Simulation summary

ZrW2O8 [P2_13]
functional: r2SCAN
max. e31,f (clamped film): 0.25 C/m²
maximum energy harvesting figure of merit: 0.6 GPa